[PBE] ScTiIr (Pnma): lowest plasma frequency of any direction = 2.06 eV, highest plasma frequency of any direction = 3.02 eV, root-mean-square Fermi velocity = 2.13 10⁵ m/s, resistivity times mean free path = 17.5 10⁻¹⁶ Ω m², resistivity times mean free path, along the best axis = 13.1 10⁻¹⁶ Ω m², resistivity times mean free path, along the worst axis = 23.3 10⁻¹⁶ Ω m²
[PBEsol] NaOs3O9 (P-3m1): lowest plasma frequency of any direction = 5.58 eV, highest plasma frequency of any direction = 5.62 eV, root-mean-square Fermi velocity = 6.11 10⁵ m/s, resistivity times mean free path = 9.9 10⁻¹⁶ Ω m², resistivity times mean free path, along the best axis = 9.9 10⁻¹⁶ Ω m², resistivity times mean free path, along the worst axis = 10.0 10⁻¹⁶ Ω m²
[r²SCAN+rVV10] NaSc4Se5 (R3m): lowest plasma frequency of any direction = 1.12 eV, highest plasma frequency of any direction = 3.36 eV, root-mean-square Fermi velocity = 3.41 10⁵ m/s, resistivity times mean free path = 23.8 10⁻¹⁶ Ω m², resistivity times mean free path, along the best axis = 17.2 10⁻¹⁶ Ω m², resistivity times mean free path, along the worst axis = 102.1 10⁻¹⁶ Ω m²
[r2SCAN] Sc3Ru3GeAs2 (P-62m): lowest plasma frequency of any direction = 1.17 eV, highest plasma frequency of any direction = 6.18 eV, root-mean-square Fermi velocity = 5.68 10⁵ m/s, resistivity times mean free path = 21.3 10⁻¹⁶ Ω m², resistivity times mean free path, along the best axis = 7.9 10⁻¹⁶ Ω m², resistivity times mean free path, along the worst axis = 148.6 10⁻¹⁶ Ω m²
[r2SCAN] NiGeTe (Pca21): lowest plasma frequency of any direction = 1.54 eV, highest plasma frequency of any direction = 1.90 eV, root-mean-square Fermi velocity = 3.53 10⁵ m/s, resistivity times mean free path = 62.1 10⁻¹⁶ Ω m², resistivity times mean free path, along the best axis = 51.5 10⁻¹⁶ Ω m², resistivity times mean free path, along the worst axis = 74.8 10⁻¹⁶ Ω m²
[r2SCAN] NpRh2Si2 (I4/mmm): lowest plasma frequency of any direction = 2.94 eV, highest plasma frequency of any direction = 3.85 eV, root-mean-square Fermi velocity = 3.35 10⁵ m/s, resistivity times mean free path = 17.0 10⁻¹⁶ Ω m², resistivity times mean free path, along the best axis = 13.5 10⁻¹⁶ Ω m², resistivity times mean free path, along the worst axis = 19.5 10⁻¹⁶ Ω m²